We ran DFT-HSE06 on RuO2 (space group Pa-3) and found that its density of electronic states g(E) within roughly 0.4 eV on either side of the Fermi level is 0.297 states/eV per atom.
When FePd8CuNi (space group Cm) is calculated with r²SCAN+rVV10, the density of electronic states g(E) within roughly 0.4 eV on either side of the Fermi level is 0.794 states/eV per atom, the spin polarization near the Fermi level is -44.55 % and the maximum atom-resolved spin moment is 3.611 μB.
When V(Ca)× in Ca2CuGa3Al4 (space group P-4m2) (30-site supercell) is calculated with DFT-HSE06, the density of electronic states g(E) within roughly 0.4 eV on either side of the Fermi level is 0.247 states/eV per atom.
When BiNiF6 (space group R-3) is calculated with DFT-r2SCAN, the density of electronic states g(E) within roughly 0.4 eV on either side of the Fermi level is 0.416 states/eV per atom and the maximum atom-resolved spin moment is 1.483 μB.
When Zr4NiPd3Bi4 (space group Fmm2) is calculated with r²SCAN+rVV10, the density of electronic states g(E) within roughly 0.4 eV on either side of the Fermi level is 0.675 states/eV per atom.
We ran DFT-r2SCAN on Mg2Co3Ga (space group P6_3/mmc) and found that its density of electronic states g(E) within roughly 0.4 eV on either side of the Fermi level is 0.468 states/eV per atom, its spin polarization near the Fermi level is -27.28 % and its maximum atom-resolved spin moment is 1.538 μB.
When Ba2CoCuN2 (space group Pmmm) (on the lattice of Ca2CoCuN2) is calculated with DFT-r2SCAN, the density of electronic states g(E) within roughly 0.4 eV on either side of the Fermi level is 0.426 states/eV per atom.
We ran vdW-DF3-opt2 on GeSi10C5 (space group P3m1) (under 16 GPa pressure) and found that its density of electronic states g(E) within roughly 0.4 eV on either side of the Fermi level is 0.256 states/eV per atom.